First-principles data

Task: estimate the phonons at Γ and the response to a field (r2SCAN) result for ZnBeO2 (space group I-42d) (temperature: 300, bands: hse06, carriers: electrons, doping: 18).
Answer: static dielectric constant used in AMSET 8.5 and effective energy of the polar optical phonons 76 meV

Q: What does phonons at Γ and the response to a field (r2SCAN+rVV10) give for HfSn2Se4 (space group Pbam) (temperature: 900, bands: hse06, carriers: electrons, doping: 19)?
A: The static dielectric constant used in AMSET is 20.1 and the effective energy of the polar optical phonons is 17 meV.

Q: What does phonons at Γ and the response to a field (r2SCAN) give for Zr₂N₂S (space group P6₃/mmc, #194)?
A: The static dielectric constant used in AMSET is 21.7 and the effective energy of the polar optical phonons is 66 meV.

Q: What does phonons at Γ and the response to a field (r2SCAN+rVV10) give for antimony telluride (space group Pnma, #62) (temperature: 600, bands: hse06, carriers: electrons, doping: 19)?
A: The static dielectric constant used in AMSET is 97.2 and the effective energy of the polar optical phonons is 15 meV.